Simulation summary

1. Ba3CdO4 (space group #221): PBE+D3 (remark: doubtful: the cell and its end members may not have kept one structure) mixing energy relative to CdO and BaO in the Fm-3m structure 128.0 meV/atom